Simulation summary

zinc metastannate (ZnSnO3) [Amm2, orthorhombic] was studied in HSE06, where its formation energy from the elements equals -1.39 eV atom⁻¹. Within PBEsol, Bi3RuFe2O9 [C2/m, monoclinic] (remark: doubtful) is found to have a formation energy from the elements of -1.09 eV atom⁻¹.